Computed values

Formula & Space group & Theory & Result \\
\hline
Al6PAs5 & C222 & DFT (PBEsol) & cell volume V (24 atoms) 539.7 Å³ \\
AsCaCdHO5 & C2/c & r2SCAN meta-GGA & unit cell volume 971.3 Å³; number of formula units Z 8 \\